Within DFT (r2SCAN), PtPb in P63/mmc is found to have a net magnetization of 0.00 μ_B/atom.
The (10-3) surface of triclinic Y9U5O28 in P-1 was studied in DFT (r2SCAN), where its specific surface energy equals 0.87 J/m².
Within DFT (r2SCAN), tetragonal Rb2HgO2 in I4/mmm (300 K) is found to have an a-axis phonon thermal conductivity κ_ph of 1.7 W m⁻¹ K⁻¹, a κ_lat (b axis) of 1.7 W m⁻¹ K⁻¹ and a LTC along the c-axis of 3.1 W m⁻¹ K⁻¹.
KCo2Cr3S8 in C2/m was studied in DFT (r2SCAN), where its S 3p orbital occupancy per atom equals 4.6 and its VBM-referenced center of mass of the occupied S 3p partial DOS equals -3.25 eV.